Calculated properties

When Sr3Ti2GeO9 [P-3m1] is calculated with PBEsol, the single-crystal elastic constant C33 is 352.0 GPa, the single-crystal elastic constant C44 is 115.9 GPa, the Poisson's ratio (Hill) is 0.236, the polycrystalline longitudinal sound velocity is 7.894 km s⁻¹, the polycrystalline transverse sound velocity is 4.639 km s⁻¹ and the Θ_D (elastic) is 678.3 K. When ZrF [R-3m] is calculated with r2SCAN+rVV10, the wavelength of the reflectance dip is 540 nm and the dip reflectance is 32 %. We ran r²SCAN on AgSc2S4 [Fd-3m] and found that its R(450 nm) is 21 %, its R(550 nm) is 15 %, its R(633 nm) is 11 % and its R(650 nm) is 11 %. We ran r²SCAN on Mg₃Ru₃Ge₂Si [P-62m] and found that its mean atoms-in-molecules (AIM) basin volume for Mg is 5.2 Å^3, its mean atoms-in-molecules (AIM) basin volume for Ru is 21.2 Å^3, its mean atoms-in-molecules (AIM) basin volume for Ge is 21.4 Å^3 and its mean atoms-in-molecules (AIM) basin volume for Si is 12.2 Å^3. When SbAlO₃ [Cm] is calculated with PBEsol, the strong-absorption edge at α = 10 × 10⁴ cm⁻¹ is 3.483 eV, the R at 589 nm is 18.42 %, the real refractive index (589 nm) is 2.504, the extinction coefficient at 589 nm is 0.000, the real refractive index (193 nm) is 2.139 and the extinction coefficient at 193 nm is 1.668. We ran HSE06 + spin-orbit coupling on conduction electrons in AlSbO₄ [Cmmm] and found that its Seebeck coefficient (1e+18 cm⁻³ doping, 300 K) is -347 μV/K, its Seebeck coefficient (1e+19 cm⁻³ doping, 300 K) is -163 μV/K and its Seebeck coefficient (1e+20 cm⁻³ doping, 300 K) is -46 μV/K. We ran r²SCAN on ScPt3 on SiGe(110) and found that its interfacial energy is -0.31 J m⁻². We ran HSE06 on Ra₂SrPuO₆ [P2₁/c] and found that its theoretical smallest valence-to-conduction band separation at the same k-point is 2.85 eV. We ran r2SCAN with HSE06 band edges on Ag vacancy in Ag2GeO3 [P212121] (site 4a at 0.02 0.1 0.27, in equilibrium with the phases into which the crystal would decompose) and found that its formation energy (charge 0, Fermi level at VBM) is 1.58 eV and its formation energy (charge -1, Fermi level at VBM) is 1.73 eV. When BeTe [R-3m] is calculated with r2SCAN+rVV10, the mean atoms-in-molecules (AIM) basin volume for Be is 2.9 Å^3 and the mean atoms-in-molecules (AIM) basin volume for Te is 44.2 Å^3. We ran r2SCAN+rVV10 on Ce₂Ag₅CdTe₆ [P1] and found that its mean atomic volume is 29 A^3/atom. We ran r2SCAN+rVV10 on Mg6GaBi3 [Pbam] and found that its mean atoms-in-molecules (AIM) basin volume for Mg is 8.7 Å^3, its mean atoms-in-molecules (AIM) basin volume for Ga is 43.2 Å^3 and its mean atoms-in-molecules (AIM) basin volume for Bi is 54.5 Å^3. We ran r2SCAN+U+rVV10 on InV₂Cl₆ [P-31m] and found that its volume-specific absorption cross-section σ_abs/V of a small sphere in H₂O (400–700 nm) is 0.29 μm²/μm³ and its volume-specific absorption cross-section σ_abs/V of a small sphere in H₂O (700–1350 nm) is 8.8 μm²/μm³. When Na₂LaScTe₄ [P2/m] is calculated with r²SCAN, the harmonic mean of the directional hole effective masses is 0.417 mₑ and the highest phonon frequency at q = 0 for the cell used in the calculation is 211.1 cm^-1. When W₅B₂₁ [P6₃/m] is calculated with BEEF-vdW (remark: in the model cell's axes, which needn't be the real crystal's), the single-crystal elastic constant C11 is 611 GPa, the single-crystal elastic constant C12 is 108 GPa, the single-crystal elastic constant C13 is 145 GPa, the single-crystal elastic constant C33 is 527 GPa, the single-crystal elastic constant C44 is 258 GPa and the single-crystal elastic constant C66 is 252 GPa. When the point defect Bᵢ in amorphous O₇₁.₄₃Nb₂₈.₅₇ is calculated with HSE06 (remark: this method missed its lab check; a learned potential made the glass; only 3 of 6 sites gave a value), the site-to-site standard deviation of the vertical transition level (+2 → +3) relative to the valence band maximum is 0.10 eV. We ran r2SCAN+rVV10 on C₁₁H₄O₃S₂ [P2₁] and found that its ΔH_f is -0.1 eV atom⁻¹. When HfHSeBr [R3m] is calculated with r2SCAN+rVV10, the theoretical smallest valence-to-conduction band separation at the same k-point is 2.51 eV and the theoretical E_g (with SOC) is 2.03 eV. When C₅H₇N₁₁O₆ [P-1] is calculated with r2SCAN+rVV10 shifted to the HSE06 gap, the n(589 nm) at 43° from the b axis is 1.67, the n(589 nm) at 20° from the a axis is 1.84 and the refractive index at 34° from [001] at a wavelength of 589 nm is 2.00. We ran r2SCAN+rVV10 on GdSb₁₇As₆TeS₃₅ [P1] (remark: the magnetic order is undecided) and found that its largest atom-resolved magnetic moment is 6.98 μB, its J_s is 0.06 T and its energy of the lowest non-ferromagnetic order relative to the ferromagnetic state is 0.0 meV per magnetic atom. When Fe₁₃Ge₂ (100) [P-1] is calculated with r²SCAN, the work function φ is 4.3 eV. When Ag₂MgTe₂ [R-3m] is calculated with HSE06+D3, the magnetic moment is 0.0 μ_B/atom. When the KTaO₃(110)/CuInSe₂(110) interface is calculated with r2SCAN+rVV10, the work of separation is 0.909 J m⁻², the shortest interatomic distance across the interface is 2.20 Å and the interface dipole potential is -0.622 eV. We ran ensemble Monte Carlo (on r2SCAN's valleys corrected by HSE06, with an input set by hand) on CuIn₅S₈ [F-43m] (bands: hse06, direction: fastest, kelvin: 300, field: 100, length: 50, mass: 0.19, screening: 0.084) (remark: with an input chosen by hand) and found that its peak drift velocity v_p of electrons is 1.54 10⁷ cm/s, its electric field to reach 90% of the maximum electron drift velocity is 73 kV/cm, its electron peak-velocity field is 100 kV/cm, its (v_peak − v_d(2E_peak))/v_peak for electrons is 26 %, its electron drift velocity under an applied field of 100 kV/cm is 1.54 10⁷ cm/s and its average electron energy at 100 kV/cm is 0.260 eV. When AuSCl [P-1] is calculated with r2SCAN+rVV10, the average electron effective mass is 0.31 mₑ. We ran r2SCAN+rVV10 on SrC4O4 [I4/mcm] and found that its magnetic moment is 0.0 μ_B/atom. When Y₄C₅ [Pbam] is calculated with a learned potential, on a structure that the potential relaxed and DFT didn't, the volume after relaxation with a machine-learning interatomic potential instead of DFT is 15.78 A^3/atom, the MLFF formation energy E_form of the MLFF-optimised structure without DFT re-optimisation is -0.476 eV atom⁻¹ and the MLIP energy above competing phases (MLIP-relaxed structure, no DFT relaxation) is 0.0 meV per atom. When holes in Ce(SO₄)₂·4H₂O [Fddd] is calculated with r2SCAN + spin-orbit coupling (remark: The undoped crystal's own electrons and holes change the coefficient by 10 μV/K or more up to 10¹⁸ per cm³ at 900 K, and the second set's often at heavier doping and lower temperature too. Those values hang on the gap, and on giving electrons and holes the same relaxation time. r2SCAN usually makes a gap too narrow. HSE06 gives these bands a gap of 2.56 eV; The holes are so heavy that they may hop rather than move in bands, which the calculation assumes), the Seebeck coefficient (1e+18 cm⁻³ doping, 900 K) is 768 μV/K, the Seebeck coefficient (1e+19 cm⁻³ doping, 900 K) is 665 μV/K, the Seebeck coefficient (1e+20 cm⁻³ doping, 900 K) is 470 μV/K and the Seebeck coefficient (1e+21 cm⁻³ doping, 900 K) is 273 μV/K. We ran r²SCAN on BaAu₃Al₂ [Cmcm] and found that its mean imaginary dielectric constant ε₂ due to interband transitions at wavelengths of 800 to 2500 nm is 36. When YSc₂Te₃ [P-3m1] is calculated with SCAN+rVV10 (remark: doubtful: it includes the strain energy of another functional's geometry), the ΔH_f is -1.3 eV atom⁻¹. When Ca2Ga2O2Se3 [P-3m1] is calculated with r2SCAN+rVV10, the gallium 4s occupation number per atom is 0.9, the occupied Ga 4s band centre relative to the VBM is -8.26 eV, the gallium 4p occupation number per atom is 1.1, the occupied Ga 4p band centre relative to the VBM is -4.92 eV, the oxygen 2p occupation number per atom is 5.1 and the occupied O 2p band centre relative to the VBM is -4.09 eV. When NiPO₄ [P2₁/c] is calculated with r2SCAN+U, the electric field gradient V_zz at Ni is 2.31 ×10²¹ V/m², the nickel electric field gradient (EFG) asymmetry parameter is 0.95, the magnitude of C_Q(Ni) is 9.04 MHz, the highest Ni NQR frequency is 5.16 MHz, the electric field gradient V_zz at P is -0.73 ×10²¹ V/m² and the phosphorus electric field gradient (EFG) asymmetry parameter is 0.78.